Computed values

According to r2SCAN, SrPt2Zn2 in P4/nmm, tetragonal has a permittivity at 633 nm (ε1) of -8.0 and a permittivity at 633 nm (ε2) of 19.

At the r2SCAN level, Sc3Au2Zn2 in Cmmm shows a permittivity at 633 nm (ε1) of -5.3 and a permittivity at 633 nm (ε2) of 8.0.

At the r2SCAN level, Hf2W3Si4 in P21/c, monoclinic shows a permittivity at 633 nm (ε1) of -1.4 and a permittivity at 633 nm (ε2) of 20.

According to r2SCAN, ZrTi2Al4 in I4/mmm, tetragonal has a permittivity at 633 nm (ε1) of 2.9 and a permittivity at 633 nm (ε2) of 20.

At the r2SCAN level, Ir8PdZnB6 in Pmmm, orthorhombic shows a permittivity at 633 nm (ε1) of 2.1 and a permittivity at 633 nm (ε2) of 16.

At the r2SCAN level, NbRuRhGe in I-4m2, tetragonal shows a permittivity at 633 nm (ε1) of 15 and a permittivity at 633 nm (ε2) of 28.

At the r2SCAN level, BaPt3Au2 in P6/mmm, hexagonal shows a permittivity at 633 nm (ε1) of -4.5 and a permittivity at 633 nm (ε2) of 23.

At the r2SCAN level, Y3Ru2Ge4 in C2/m, monoclinic shows a permittivity at 633 nm (ε1) of 4.2 and a permittivity at 633 nm (ε2) of 16.